Calculated properties

compound, symmetry, case, functional, result
Cs2(NH3)H2, Cm, -, r²SCAN, hole mass 4° off [101] 0.83 m_0; hole mass 25° off [10−1] 2.4 m_0; hole effective mass along the b axis 3.3 m_0
double perovskite Sr2GdSbO6, -, at 300 K, r²SCAN, 3rd-order/2nd-order force ratio in percent for thermal displacements with classical statistics 14; percentage contribution of four-phonon processes to the scattering of heat-carrying phonons 10; off-diagonal contribution to lattice thermal conductivity in percent 12
PdPt9Sn2, "P4/mmm, No. 123", -, r²SCAN, volume 15.9 Å³/atom
KSrBeCl5, C2/c, -, r²SCAN+rVV10 shifted to the HSE06 gap, long-wavelength refractive index 1.60; high-frequency dielectric constant ε∞ 2.57; n(589 nm) 1.62; long-wavelength birefringence 0.015; birefringence at a wavelength of 589 nm 0.016; Abbe's number 51
RbCuMnS3, "P21/m, No. 11", -, HSE, computed band-gap energy 0.00 eV
VCoRuIr, Pmmm, -, r²SCAN, interband contribution to ε2 at 0.5 eV 87; interband contribution to ε2 at 0.75 eV 73; interband contribution to ε2 at 1 eV 69; interband contribution to ε2 at 1.25 eV 66; interband contribution to ε2 at 1.5 eV 60; interband contribution to ε2 at 2 eV 48
LaIr4In2Ge4, "I-42m, No. 121", -, r²SCAN, unscreened Drude plasma energy 2.32 eV; lowest of the three principal unscreened plasma energies 1.43 eV; energy of the lowest plasmon mode 16.35 eV; solar-weighted absorptance of an optically thick sample 56 %; daylight transmittance of a 10 nm film 22 %; hyperbolic bandwidth 0.12 eV
Zn3PI3, "Pm, No. 6", -, r²SCAN+rVV10, zinc 3d occupation number per atom 10; VBM-referenced center of mass of the occupied Zn 3d partial DOS -6.49 eV; phosphorus 3p occupation number per atom 4.7; VBM-referenced center of mass of the occupied P 3p partial DOS -1.85 eV; iodine 5p occupation number per atom 5.5; VBM-referenced center of mass of the occupied I 5p partial DOS -2.36 eV
Rh13Al2, "P-1, No. 2", -, r²SCAN, orbital-resolved DOS at EF for Rh 4d (eV⁻¹ per Rh atom) 1.07; orbital-resolved DOS at EF for Al 3p (eV⁻¹ per Al atom) 0.13
Ba2BiSbO6, "R-3, No. 148", -, SevenNet-0 (machine-learned potential), lowest Γ-point phonon frequency excluding acoustic modes (imaginary reported as negative) 36.08 cm-1
Au2HgSiSe4, Pmn21, -, HSE, strong-absorption onset (α = 10 μm⁻¹) 2.645 eV; R(589 nm) 26.61 %; n(589 nm) 3.126; extinction coefficient k at 589 nm 0.116; n(193 nm) 2.033; extinction coefficient k at 193 nm 1.871
KLiTcBr6, P-31c, -, HSE, computed band-gap energy 2.87 eV